First-principles data

cubic NaRbKAs [#216] by HSE12s -> unit cell volume 540.4 Å³, number of atoms in the cell 16, volume per atom 33.77 Å³
monoclinic InGa2BAs3P [#8] by HSE -> unit cell volume 336.4 Å³, number of formula units Z 2
tetragonal BaSi2S5 [#114] by r²SCAN -> unit cell volume 1017 Å³, number of atoms in the cell 32, volume per atom 31.77 Å³
triclinic LaBi2ScO6 [#1] by r2SCAN+rVV10 -> unit cell volume 1176 Å³, number of atoms in the cell 80
trigonal CaBePH [#156] by GGA-PBEsol -> unit cell volume 52.25 Å³, number of atoms in the cell 4
cubic Fe2NiGa [#216] by LDA -> unit cell volume 175.3 Å³, number of atoms in the cell 16
Co2PdCuO [P4/mmm] by r²SCAN (remark: doubtful: the cell isn't fully relaxed) -> unit cell volume (5 atoms) 60.39 Å³
trigonal ZrPt3Se5Te3 [#156] by rev-vdW-DF2 -> unit cell volume (12 atoms) 278.6 Å³